First-principles data

Ge2 Hf1 Ti2 Zr1 in P2_1/m, no. 11, superlattice with a 2 + 2 repeat | WC (remark: doubtful: it includes the strain energy of another functional's geometry) | E_form: -0.8 eV per atom
Mo1 O6 V2 in P-31m, no. 162 | hybrid DFT (HSE06) | E_form: -2.3 eV per atom
Sc5 Y2 in C2/m, no. 12 | DFT (r2SCAN) | E_form: 0.1 eV per atom
Ba6 S5 in C2/m, no. 12 | PET-MAD-S 1.6+D3(BJ) (machine-learned potential) | E_form: -2.3 eV per atom